First-principles data

Ca2Ge [Fm-3m] by r²SCAN -> magnetic moment 0.00 μB/formula unit
orthorhombic BaCoSO [Cmcm, #63] by RPBE (remark: other calculations of this phase find no net moment) -> magnetic moment 3.00 μB/formula unit
Mo5P4S [Amm2] by r²SCAN -> magnetic moment 0.00 μB/formula unit
orthorhombic Ca2Pd2Ag [Immm, #71] by r²SCAN -> magnetic moment 0.00 μB/formula unit
hexagonal CaMgGa [P-62m, #189] by r²SCAN -> magnetic moment 0.00 μB/formula unit
Y2MnCo3 [Pmna] by r²SCAN -> magnetic moment 6.26 μB/formula unit
BaAg2S2 [P-3m1] by r²SCAN -> magnetic moment 0.00 μB/formula unit
rhombohedral cesium cadmium triiodide [R-3m, #166] by r2SCAN+rVV10 -> magnetic moment 0.00 μB/formula unit